* amorphous Sn53Zn47 oxide: r²SCAN+rVV10 (remark: a learned potential made the glass) mass density (ρ) 6.20 g/cm3
* monoclinic gallium telluride: r²SCAN+rVV10 calculated density 5.38 g/cm3, formation energy with respect to competing phases -87 meV atom⁻¹, atomisation energy per atom 3.18 eV per atom [experiment: density = 5.44 g/cm³ (monoclinic)]
* Fe₁₆Mn₄Zr₃Y (P-43m, #215): r²SCAN calculated density 7.24 g/cm3, formation energy with respect to competing phases 46 meV atom⁻¹, atomisation energy per atom 4.59 eV per atom, electronic DOS g(EF) 0.87 per eV per atom
* TlV3O8 (P21/m): r²SCAN+U calculated density 4.91 g/cm3, formation energy with respect to competing phases -4 meV atom⁻¹
* amorphous Fe68Ta18P14: r²SCAN (remark: a learned potential made the glass) mass density (ρ) 9.680 g/cm3, mean coordination 12.375, mean bond length ⟨d⟩ 2.640 Å, formation energy -0.075 eV per atom
* BiSn₄Pd₃Ba₂ (P-4m2, #115): r²SCAN calculated density 8.03 g/cm3
* Ru5Rh4 (I4/mmm): r²SCAN+rVV10 calculated density 12.54 g/cm3, formation energy with respect to competing phases 35 meV atom⁻¹, atomisation energy per atom 6.27 eV per atom, electronic DOS g(EF) 0.86 per eV per atom
* amorphous hafnium yttrium aluminum oxynitride (Y/(Hf+Y+Al) = 0.3, Al/(Hf+Y+Al) = 0.16, N/(N+O) = 0.4): r²SCAN+rVV10 (remark: a learned potential made the glass) mass density (ρ) 7.634 g/cm3, tensile modulus 144.759 GPa, average cation coordination 5.675, mean bond length ⟨d⟩ 2.167 Å, formation energy -2.852 eV per atom